First-principles data

When Cl6CsFeMn (space group P312, No. 149) is calculated with PBEsol (remark: not the ground state), the total magnetic moment per formula unit is 9.30 μ_B.

We ran r2SCAN on AlLa3S7V (space group P63, No. 173) and found that its total magnetic moment per formula unit is 0.00 μ_B.

We ran PBEsol on rutile vanadium dioxide (space group P42/mnm, No. 136) and found that its total magnetic moment per formula unit is 0.99 μ_B.

When InAl3Te4 (space group Cm) is calculated with HSEsol, the total magnetic moment per formula unit is 0.00 μ_B.

When CdLi5 (space group P-62m, No. 189) is calculated with r2SCAN, the total magnetic moment per formula unit is 0.00 μ_B.

We ran PBEsol on Co2Fe3 (space group I4/mmm, No. 139) and found that its total magnetic moment per formula unit is 11.33 μ_B.

We ran optB86b-vdW on inverse spinel NFO (space group Imma, No. 74) and found that its total magnetic moment per formula unit is 1.95 μ_B.

When Sr2RuSnO6 (space group I4/m) is calculated with r2SCAN (remark: another spin order may be lower), the total magnetic moment per formula unit is 2.0 μ_B.

We ran r2SCAN on Sb4Y5 (space group I4/m, No. 87) and found that its total magnetic moment per formula unit is 0.00 μ_B.

When MnCrS2 (space group C2/m) is calculated with r2SCAN, the total magnetic moment per formula unit is 1.0 μ_B.

We ran r²SCAN+U+rVV10 on Fe7O24Ti9 (space group P1, No. 1) (remark: the magnetic order is undecided) and found that its total magnetic moment per formula unit is 0.00 μ_B.

When MnNi3 (space group Pmmm, No. 47) is calculated with PBEsol, the total magnetic moment per formula unit is 5.10 μ_B.

When MnCo3 (space group Immm) is calculated with r2SCAN, the total magnetic moment per formula unit is 9.06 μ_B.

When Ge2Li2Pt (space group R-3m, No. 166) is calculated with r2SCAN, the total magnetic moment per formula unit is 0.00 μ_B.

We ran TASK on CdHg2MnS4 (space group Cm) (remark: not the ground state) and found that its total magnetic moment per formula unit is 5.00 μ_B.

When MnNa4Ni3O8 (space group R-3m, No. 166) is calculated with PBE+U, the total magnetic moment per formula unit is 7.00 μ_B.

We ran r²SCANh on bixbyite indium(III) oxide (space group Ia-3, No. 206) and found that its total magnetic moment per formula unit is 0.00 μ_B.

We ran HSEsol on calcite-type zinc carbonate and found that its total magnetic moment per formula unit is 0.00 μ_B.

We ran PBE on trigonal Cl6InNa3 (space group P-31c, No. 163) and found that its total magnetic moment per formula unit is 0.00 μ_B.

When Fe8Ag (space group I4/mmm) is calculated with PBEsol (remark: another spin order may be lower), the total magnetic moment per formula unit is 19.55 μ_B.

We ran r2SCAN on La5Sn2Sb (space group I4/mcm) and found that its total magnetic moment per formula unit is 3.73 μ_B.

We ran LDA on Al3MnNi2Y3 (space group P-62m, No. 189) (remark: another spin order may be lower) and found that its total magnetic moment per formula unit is 2.69 μ_B.

We ran r²SCAN+U on BaF6Ni2 (space group Pnma, No. 62) and found that its total magnetic moment per formula unit is 0.00 μ_B.

When CrCu3Te4 (space group P-43m, No. 215) is calculated with MGGAC (remark: other calculations of this phase find no net moment), the total magnetic moment per formula unit is 1.17 μ_B.

When Ba3Nb2NpO9 (space group P-3m1, No. 164) is calculated with r2SCAN, the total magnetic moment per formula unit is 0.00 μ_B.

When InSbTe (space group Pnma, No. 62) is calculated with r²SCAN+rVV10, the total magnetic moment per formula unit is 0.00 μ_B.

We ran PBE on Bi2NbTa (space group P21/m, No. 11) and found that its total magnetic moment per formula unit is 0.00 μ_B.

We ran PBEsol on AuCuPd6V (space group Cm, No. 8) (remark: another spin order may be lower) and found that its total magnetic moment per formula unit is 0.54 μ_B.

We ran r2SCAN on Ce2Ga7Pd (space group P4mm, No. 99) (remark: the magnetic order is undecided) and found that its total magnetic moment per formula unit is 1.57 μ_B.

We ran PBEsol on CeRbS2 (space group R-3m, No. 166) and found that its total magnetic moment per formula unit is 1.0 μ_B.

We ran r2SCAN on CsInTe2 (space group I-4m2) and found that its total magnetic moment per formula unit is 0.00 μ_B.

We ran r2SCAN on Cu2O5Ti (space group P1, No. 1) and found that its total magnetic moment per formula unit is 0.00 μ_B.